DFT-LDA run on Sn3S3Se2Te in No. 146 finished: unit cell volume (hexagonal axes) = 651.1 Å³, number of formula units Z = 3
r²SCAN run on Ga3P2As in No. 156 finished: conventional cell volume (Z = 1) = 126.3 Å³
HISS+SOC run on KNaCd2BiAs in Imm2 finished: cell volume V (24 atoms) = 703.6 Å³
SCAN+rVV10 run on MgHgTe2 in C2/c finished: conventional cell volume = 509.6 Å³, number of atoms in the cell = 16
r²SCAN run on mercury indium oxide (HgIn15O24) in No. 1 finished: unit cell volume = 1058 Å³, number of formula units Z = 2
GGA-PBEsol run on yttrium gallium aluminum nitride (YGa2AlN4) in No. 6 finished: unit cell volume (16 atoms) = 201.6 Å³
rev-vdW-DF2 run on TaNbCN in Cm finished: unit-cell volume (Z = 2) = 89.42 Å³
r2SCAN+rVV10 run on Y3Sc2Al3O12 (yttrium scandium aluminum garnet) in No. 230 finished: conventional cell volume (Z = 8) = 1862 Å³